* RbHgFe2Br8 in P-1: hybrid DFT (HSE06) highest Fe on-site moment magnitude within atom-centered spheres 3.92 Bohr magnetons, highest Br on-site moment magnitude within atom-centered spheres 0.14 Bohr magnetons
* MnNa<sub>4</sub>TeO<sub>6</sub> in C2: hybrid DFT (HSE06) highest Mn on-site moment magnitude within atom-centered spheres 4.27 Bohr magnetons
* FeSc2VO6 in P1: hybrid DFT (HSE06) highest Fe on-site moment magnitude within atom-centered spheres 3.38 Bohr magnetons, highest V on-site moment magnitude within atom-centered spheres 0.75 Bohr magnetons
* cobalt selenide (Co<sub>3</sub>Se<sub>8</sub>) in R-3: hybrid DFT (HSE06) highest Co on-site moment magnitude within atom-centered spheres 0.75 Bohr magnetons, highest Se on-site moment magnitude within atom-centered spheres 0.11 Bohr magnetons
* potassium silver iron fluoride (K<sub>2</sub>AgFeF<sub>6</sub>) in Fm-3m: hybrid DFT (HSE06) highest Fe on-site moment magnitude within atom-centered spheres 4.10 Bohr magnetons
* cesium sodium copper chloride (Cs<sub>2</sub>NaCuCl<sub>6</sub>) in Fm-3m: hybrid DFT (HSE06) highest Cu on-site moment magnitude within atom-centered spheres 0.87 Bohr magnetons, highest Cl on-site moment magnitude within atom-centered spheres 0.14 Bohr magnetons
* strontium iron oxide (Sr<sub>10</sub>Fe<sub>10</sub>O<sub>27</sub>) in Pmm2: hybrid DFT (HSE06) highest Fe on-site moment magnitude within atom-centered spheres 3.89 Bohr magnetons, highest O on-site moment magnitude within atom-centered spheres 0.22 Bohr magnetons
* rubidium lanthanum cerium oxide (Rb<sub>4</sub>La<sub>3</sub>CeO<sub>8</sub>) in R-3m: hybrid DFT (HSE06) highest Ce on-site moment magnitude within atom-centered spheres 0.94 Bohr magnetons